At the r²SCAN level, Y3TiFe8 (R3m) shows a unit-cell volume (hexagonal axes) of 569.2 Å³ and a number of formula units Z of 3.

According to GGA-PBEsol, Ag2HgBi (F-43m) has a unit cell volume of 345.2 Å³ and a number of atoms in the cell of 16.

According to GGA-PBEsol, rutile PbO₂ has a unit cell volume (6 atoms) of 84.85 Å³.

According to GGA-PBEsol, CoRu7 (Fm-3m) has a unit cell volume of 416.1 Å³ and a number of atoms in the cell of 32.

At the r²SCAN level, monoclinic WTeO₅ (No. 4) shows a conventional cell volume of 217.8 Å³ and a number of formula units Z of 2.

At the GGA-PBEsol level, tetragonal Cu₃Te₂ (No. 99) shows a unit-cell volume of 94.17 Å³ and a number of formula units Z of 1.

At the GGA-PBEsol level, tetragonal U₂NBiSe₂ (No. 115) shows a volume of the conventional unit cell (Z = 1) of 124.4 Å³.

At the GGA-PBEsol level, orthorhombic ZnCd₃Se₄ (No. 38) shows a unit cell volume of 447.9 Å³ and a number of formula units Z of 2.

According to r2SCAN+rVV10, orthorhombic CuP₄Se₄I (No. 64) has a unit cell volume of 2182 Å³ and a number of formula units Z of 8.

According to r²SCAN, orthorhombic Ti₅In₂As (No. 69) has a cell volume of 552.5 Å³ and a number of atoms in the cell of 32.

According to r2SCAN+U, orthorhombic Fe₂SiO₄ (No. 62) has a unit cell volume of 309.7 Å³ and a number of atoms in the cell of 28.

At the r²SCAN level, cubic HfB₁₂ (No. 225) shows a cell volume (52 atoms) of 400.2 Å³.